First-principles data

At the r2SCAN meta-GGA level, La$_{2}$IrPtC in P4/mmm shows a distance to the convex hull of 75 meV/atom, a cohesive energy E$_{c}$ of 6.43 eV per atom, a D(E$_{F}$) of 0.39 per eV per atom, a band value of the electronic specific heat coefficient of 4.65 mJ/(mol K²), a volumetric mass density of 10.37 g/cm^3 and a spin-orbit-corrected formation energy per atom of -0.748 eV per atom.